DFT results

Calculations on VTaNbC3 (vanadium tantalum niobium carbide) (space group I4mm, no. 107) with MACE-MPA-0 (machine-learned potential) yield a cell volume V (Z = 2) of 128.4 Å³.

Calculations on InSe (indium selenide) (space group Pnnm, no. 58) with r2SCAN+D4 yield a volume of the unit cell of 214.1 Å³ and a number of atoms in the cell of 8.

With SevenNet-0 (machine-learned potential), we obtain for intermetallic HfPtAl (space group P63/mmc, no. 194) a cell volume V of 103.3 Å³, a number of formula units Z of 2 and a volume per atom of 17.22 Å³.

Calculations on L12 InPt3 with r2SCAN meta-GGA yield a cell volume of 64.68 Å³, a number of atoms in the cell of 4 and a volume per atom of 16.17 Å³.

Calculations on FePtAuNi (space group Pmmm) with PET-OMat-S (machine-learned potential) yield a cell volume (4 atoms) of 56.89 Å³ and a volume per atom of 14.22 Å³.

With DFT (PBE), we obtain for Fe2P-type BaI2 a unit-cell volume of 387.4 Å³ and a number of atoms in the cell of 9.

Calculations on AgH2Cl4 (space group P-1, no. 2) with r2SCAN+rVV10 yield a volume of the conventional unit cell of 145.5 Å³ and a number of formula units Z of 1.

With r2SCAN+rVV10, we obtain for Sb2OSe2 (space group C2/m, no. 12) a unit cell volume of 480.2 Å³, a number of atoms in the cell of 20 and a volume per atom of 24.01 Å³.